{"compound": "NaInH4", "space_group": "Cmcm", "method": "PET-OMat-S (machine-learned potential)", "volume [Å³ per atom]": 15.7}